W2Te3Se (P6_3/mmc, No. 194) / r²SCAN+rVV10 / bulk modulus: 42 GPa
LaCrOS2 (Pnma, No. 62) / r²SCAN and PBEsol+U / highest polar longitudinal optical phonon frequency: 586 cm-1